Computed values

Within r²SCAN, Al3InP2Sb2 in Cmm2 is found to have a cell volume (16 atoms) of 414.6 Å³ and a volume per atom of 25.92 Å³. CdPd2MgSr in I-4m2 was studied in PET-MAD-S 1.6 (machine-learned potential), where its cell volume (Z = 2) equals 221.8 Å³. Within r²SCAN, RhLa6Ge2 in P-62m is found to have a cell volume (Z = 1) of 258.4 Å³ and a volume per atom of 28.71 Å³. Within r2SCAN+rVV10, Sr2ScAlO5 in Ima2 is found to have a cell volume (36 atoms) of 490.0 Å³. ordered Sn0.125Si0.375Ge0.5 in P-4m2 was studied in r²SCAN, where its cell volume equals 184.0 Å³ and its number of atoms in the cell equals 8. Within PBEsol, NaAuS in Cmcm is found to have a cell volume (Z = 4) of 272.4 Å³. Within LDA, Ge2SnMgO4 in P4mm is found to have a cell volume of 116.8 Å³ and a number of atoms in the cell of 8. Within r2SCAN+U, Co6O7(OH)5 in P21/m is found to have a cell volume (Z = 2) of 343.2 Å³. SrCd4Ge3 in P4/mmm was studied in SevenNet-0 (machine-learned potential), where its cell volume equals 197.0 Å³ and its number of formula units Z equals 1. fluorite-type titanium hydride was studied in PBE, where its cell volume equals 86.51 Å³, its number of formula units Z equals 4 and its volume per atom equals 7.209 Å³. TiCsF3 in Pm-3m was studied in PBE, where its cell volume equals 83.29 Å³ and its number of formula units Z equals 1. ZnMg2S2Te in Cmc21 was studied in MS-B86bl, where its cell volume equals 605.6 Å³ and its number of atoms in the cell equals 24. SnFeSr2O6 in P4/mmm was studied in r2SCAN+U, where its cell volume (10 atoms) equals 124.7 Å³. Within r²SCAN, In3Au2PtScY2 in Amm2 is found to have a cell volume of 389.9 Å³ and a number of atoms in the cell of 18. Within r2SCAN+rVV10, AuAsI in Cmcm is found to have a cell volume (Z = 4) of 349.1 Å³ and a volume per atom of 29.09 Å³. Within PBEsol, GaBN2 in P3m1 is found to have a cell volume of 34.21 Å³, a number of atoms in the cell of 4 and a volume per atom of 8.552 Å³. LiTi3In2 in P2/m was studied in r²SCAN, where its cell volume (6 atoms) equals 111.1 Å³ and its volume per atom equals 18.52 Å³. zinc metagermanate in C2/m was studied in HSE06, where its cell volume (20 atoms) equals 308.4 Å³. Within optB86b-vdW, K3Cu3P2 in R-3m is found to have a cell volume (hexagonal axes, Z = 3) of 544.6 Å³. ordered Ga0.4Al0.6As in I-4m2 was studied in CHGNet 0.3.0 (machine-learned potential), where its cell volume equals 473.3 Å³, its number of atoms in the cell equals 20 and its volume per atom equals 23.66 Å³. Within r2SCAN+U, NiSr3O4 in Immm is found to have a cell volume of 238.4 Å³ and a number of atoms in the cell of 16. Sn2Zn2Au2Sc3 in Cm was studied in r²SCAN, where its cell volume (Z = 2) equals 354.2 Å³. CuNb2 in P4/nmm was studied in r²SCAN, where its cell volume (6 atoms) equals 96.42 Å³. Within MS-PBEl, indium nitride in F-43m is found to have a cell volume (8 atoms) of 127.6 Å³. Within PET-OMAD-S (machine-learned potential), SnBi4 in I4/mmm is found to have a cell volume of 293.3 Å³ and a number of atoms in the cell of 10. Within r2SCAN+rVV10, thallium hexafluorogermanate in Fm-3m is found to have a cell volume of 594.0 Å³ and a number of formula units Z of 4. Zn2CdSeTe2 in I-4m2 was studied in HSE06, where its cell volume equals 346.8 Å³, its number of formula units Z equals 2 and its volume per atom equals 28.90 Å³. Within r2SCAN+SOC, Nb2Si in I4/mcm is found to have a cell volume of 195.6 Å³ and a number of formula units Z of 4. Within r2SCAN+rVV10, H2NiO2 in C2/m is found to have a cell volume (Z = 2) of 75.04 Å³ and a volume per atom of 7.504 Å³. Ga6Co7Cr3 in R-3m was studied in r²SCAN, where its cell volume (hexagonal axes) equals 563.5 Å³ and its number of formula units Z equals 3. WBi6O12 in R-3 was studied in r2SCAN+rVV10, where its cell volume (hexagonal axes, Z = 3) equals 866.4 Å³. Zn16Hg7Mg8CaS32 in P-42m was studied in r2SCANh, where its cell volume (64 atoms) equals 1400 Å³.